First-principles data

diamond cubic Si (Fd-3m), electrons; HSE06 with spin–orbit coupling; Seebeck coefficient at 600 K (doping 1e+18 per cm³): -600 μV/K; Seebeck coefficient at 600 K (doping 1e+19 per cm³): -403 μV/K; Seebeck coefficient at 600 K (doping 1e+20 per cm³): -216 μV/K; Seebeck coefficient at 600 K (doping 1e+21 per cm³): -85 μV/K
La2LiHO3 (Immm, orthorhombic), n-type carriers; r2SCAN with spin–orbit coupling; Seebeck coefficient at 600 K (doping 1e+18 per cm³): -607 μV/K; Seebeck coefficient at 600 K (doping 1e+19 per cm³): -409 μV/K; Seebeck coefficient at 600 K (doping 1e+20 per cm³): -217 μV/K; Seebeck coefficient at 600 K (doping 1e+21 per cm³): -55 μV/K
SnO (Pca21, orthorhombic), positive charge carriers (holes); r2SCAN with spin–orbit coupling; Seebeck coefficient at 600 K (doping 1e+18 per cm³): 632 μV/K; Seebeck coefficient at 600 K (doping 1e+19 per cm³): 434 μV/K; Seebeck coefficient at 600 K (doping 1e+20 per cm³): 241 μV/K; Seebeck coefficient at 600 K (doping 1e+21 per cm³): 80 μV/K
Ni4Ti2ZrAs4 (Pm, monoclinic), positive charge carriers (holes); r2SCAN with spin–orbit coupling (remark: The undoped crystal's own electrons and holes change the coefficient by 10 μV/K or more up to 10²¹ per cm³ at 300 K, up to 10²¹ at 600 K and up to 10²¹ at 900 K, and the second set's often at heavier doping and lower temperature too. Those values, of which some even have their sign reversed, hang on the overlap, and on giving electrons and holes the same relaxation time. r2SCAN can close a real gap. HSE06 gives these bands no gap); Seebeck coefficient at 600 K (doping 1e+18 per cm³): -2 μV/K; Seebeck coefficient at 600 K (doping 1e+19 per cm³): -2 μV/K; Seebeck coefficient at 600 K (doping 1e+20 per cm³): 2 μV/K; Seebeck coefficient at 600 K (doping 1e+21 per cm³): 24 μV/K
BeZnGe2As4 (I-42m), electrons; r2SCAN with spin–orbit coupling (remark: The undoped crystal's own electrons and holes change the coefficient by 10 μV/K or more up to 10¹⁸ per cm³ at 300 K, up to 10¹⁹ at 600 K and up to 10¹⁹ at 900 K, and the second set's often at heavier doping and lower temperature too. Those values hang on the gap, and on giving electrons and holes the same relaxation time. r2SCAN can close a real gap. HSE06 gives these bands a gap of 0.37 eV); Seebeck coefficient at 600 K (doping 1e+18 per cm³): -66 μV/K; Seebeck coefficient at 600 K (doping 1e+19 per cm³): -112 μV/K; Seebeck coefficient at 600 K (doping 1e+20 per cm³): -77 μV/K
Mg3BN3 (P63/mmc), holes; r2SCAN with spin–orbit coupling; Seebeck coefficient at 600 K (doping 1e+18 per cm³): 786 μV/K; Seebeck coefficient at 600 K (doping 1e+19 per cm³): 588 μV/K; Seebeck coefficient at 600 K (doping 1e+20 per cm³): 389 μV/K; Seebeck coefficient at 600 K (doping 1e+21 per cm³): 193 μV/K
AgLaBaTe2S (Cmcm, orthorhombic), positive charge carriers (holes); HSE06 with spin–orbit coupling; Seebeck coefficient at 600 K (doping 1e+18 per cm³): 591 μV/K; Seebeck coefficient at 600 K (doping 1e+19 per cm³): 394 μV/K; Seebeck coefficient at 600 K (doping 1e+20 per cm³): 204 μV/K; Seebeck coefficient at 600 K (doping 1e+21 per cm³): 71 μV/K
half-Heusler NbRuSb (F-43m), electrons; r2SCAN with spin–orbit coupling (remark: The undoped crystal's own electrons and holes change the coefficient by 10 μV/K or more up to 10¹⁸ per cm³ at 600 K and up to 10¹⁹ at 900 K, and the second set's often at heavier doping and lower temperature too. Those values hang on the gap, and on giving electrons and holes the same relaxation time. HSE06 gives these bands a gap of 1.00 eV); Seebeck coefficient at 600 K (doping 1e+18 per cm³): -418 μV/K; Seebeck coefficient at 600 K (doping 1e+19 per cm³): -338 μV/K; Seebeck coefficient at 600 K (doping 1e+20 per cm³): -159 μV/K; Seebeck coefficient at 600 K (doping 1e+21 per cm³): -69 μV/K
Na2B12H12 (P21/c), electrons; r2SCAN with spin–orbit coupling; Seebeck coefficient at 600 K (doping 1e+18 per cm³): -507 μV/K; Seebeck coefficient at 600 K (doping 1e+19 per cm³): -311 μV/K; Seebeck coefficient at 600 K (doping 1e+20 per cm³): -135 μV/K
LiAlSiO4·H2O (Pna21), electrons; HSE06 with spin–orbit coupling; Seebeck coefficient at 600 K (doping 1e+18 per cm³): -497 μV/K; Seebeck coefficient at 600 K (doping 1e+19 per cm³): -302 μV/K; Seebeck coefficient at 600 K (doping 1e+20 per cm³): -127 μV/K
Y2O2CN2 (P-3m1, trigonal), n-type carriers; r2SCAN with spin–orbit coupling; Seebeck coefficient at 600 K (doping 1e+18 per cm³): -578 μV/K; Seebeck coefficient at 600 K (doping 1e+19 per cm³): -381 μV/K; Seebeck coefficient at 600 K (doping 1e+20 per cm³): -200 μV/K; Seebeck coefficient at 600 K (doping 1e+21 per cm³): -97 μV/K
MgK2Cl4 (I4/mmm, tetragonal), n-type carriers; r2SCAN with spin–orbit coupling; Seebeck coefficient at 600 K (doping 1e+18 per cm³): -473 μV/K; Seebeck coefficient at 600 K (doping 1e+19 per cm³): -278 μV/K; Seebeck coefficient at 600 K (doping 1e+20 per cm³): -110 μV/K
Na2ZnSi2O6 (Fdd2), electrons; HSE06 with spin–orbit coupling; Seebeck coefficient at 600 K (doping 1e+18 per cm³): -487 μV/K; Seebeck coefficient at 600 K (doping 1e+19 per cm³): -292 μV/K; Seebeck coefficient at 600 K (doping 1e+20 per cm³): -120 μV/K
GaMg2PN4 (Pmn21, orthorhombic), positive charge carriers (holes); HSE06 with spin–orbit coupling; Seebeck coefficient at 600 K (doping 1e+18 per cm³): 733 μV/K; Seebeck coefficient at 600 K (doping 1e+19 per cm³): 535 μV/K; Seebeck coefficient at 600 K (doping 1e+20 per cm³): 337 μV/K; Seebeck coefficient at 600 K (doping 1e+21 per cm³): 143 μV/K
AlScO3 (R-3, rhombohedral), positive charge carriers (holes); HSE06 with spin–orbit coupling; Seebeck coefficient at 600 K (doping 1e+18 per cm³): 871 μV/K; Seebeck coefficient at 600 K (doping 1e+19 per cm³): 673 μV/K; Seebeck coefficient at 600 K (doping 1e+20 per cm³): 475 μV/K; Seebeck coefficient at 600 K (doping 1e+21 per cm³): 278 μV/K
SrO2 (I4/mmm), electrons; r2SCAN with spin–orbit coupling; Seebeck coefficient at 600 K (doping 1e+18 per cm³): -571 μV/K; Seebeck coefficient at 600 K (doping 1e+19 per cm³): -376 μV/K; Seebeck coefficient at 600 K (doping 1e+20 per cm³): -209 μV/K; Seebeck coefficient at 600 K (doping 1e+21 per cm³): -162 μV/K